First-principles data

Calculations on hexagonal TaV5N6 [P-6m2, hexagonal] with PET-OMat-S (machine-learned potential) yield a unit-cell volume of 108.5 Å³ and a number of formula units Z of 1.
With DFT-HSE06, we obtain for PbTiSe3 [P-1] a volume of the conventional unit cell of 264.8 Å³ and a number of formula units Z of 2.
Calculations on tetragonal Pu2BiSb [P4/mmm, tetragonal] with DFT (LDA) yield a conventional cell volume (4 atoms) of 117.0 Å³ and a volume per atom of 29.26 Å³.
Calculations on MgAu2SnTe4 [I-4] with rev-vdW-DF2 yield a volume of the unit cell (Z = 2) of 530.7 Å³ and a volume per atom of 33.17 Å³.
Calculations on MgTiCdGa [Pmmm] with PET-OMat-S (machine-learned potential) yield a volume of the unit cell (Z = 1) of 72.61 Å³.
Calculations on Pb8S3Se5 [Pmm2] with MACE-MPA-0 (machine-learned potential) yield a volume of the conventional unit cell of 466.2 Å³ and a number of atoms in the cell of 16.
With DFT-r2SCAN, we obtain for orthorhombic ordered Sn0.375Si0.125Ge0.5 [Fmm2, orthorhombic] a unit cell volume of 857.6 Å³ and a number of atoms in the cell of 32.
With MACE-MPA-0 (machine-learned potential), we obtain for wurtzite HgTe [P63mc] a unit cell volume of 148.4 Å³ and a number of formula units Z of 2.